Measured properties

Experiment gives FeSe (NiAs type (B8), P63/mmc, 4 atoms per cell) a unit cell volume of 68 Å³.